Calculated properties

compound, symmetry, theory, remark, result
Co8Ge4Li3Zn, I4/mmm, PBEsol+DMFT, -, electronic heat capacity coefficient γ 21.18 mJ/(mol K²)
MgY6Zn5, Immm, DFT-r2SCAN, -, energy above hull 9 meV/atom; cohesive energy 3.15 eV/atom; states at Fermi level 0.87 per eV per atom; unenhanced Sommerfeld coefficient 24.5 mJ/(mol K²); density 5.25 g/cm³
Fe2RuTi, P4/mmm, PBEsol+DMFT, not the ground state, electronic heat capacity coefficient γ 56.40 mJ/(mol K²)
Br3CLiN2Sr2, Fd-3m, DFT-r2SCAN, -, vibrational entropy (50 K) 48.6 J/(mol K); vibrational entropy (100 K) 123.3 J/(mol K); vibrational entropy (200 K) 231.3 J/(mol K); vibrational entropy (298 K) 304.2 J/(mol K); vibrational entropy (600 K) 443.7 J/(mol K); vibrational entropy (1000 K) 552.6 J/(mol K)
AuMnPt2, I4/mmm, DFT-r2SCAN, -, energy above hull 60 meV/atom; cohesive energy 4.89 eV/atom; states at Fermi level 0.50 per eV per atom; unenhanced Sommerfeld coefficient 4.68 mJ/(mol K²); density 17.06 g/cm³; formation energy with spin-orbit coupling -0.378 eV/atom
FeNa3S8Sn3, R-3m, DFT-r2SCAN, -, energy above hull 43 meV/atom; cohesive energy 3.54 eV/atom; states at Fermi level 0.20 per eV per atom; unenhanced Sommerfeld coefficient 7.0 mJ/(mol K²); density 3.72 g/cm³; formation energy with spin-orbit coupling -0.780 eV/atom
As2Ni7Te, I4/mmm, DFT-r2SCAN, -, energy above hull 87 meV/atom; cohesive energy 4.16 eV/atom; states at Fermi level 0.65 per eV per atom; unenhanced Sommerfeld coefficient 15.2 mJ/(mol K²); density 8.76 g/cm³; formation energy with spin-orbit coupling -0.103 eV/atom
FeNb3, Pm-3n, DFT-r2SCAN, -, energy above hull 43 meV/atom; cohesive energy 5.96 eV/atom; states at Fermi level 0.77 per eV per atom; unenhanced Sommerfeld coefficient 7.24 mJ/(mol K²); density 8.37 g/cm³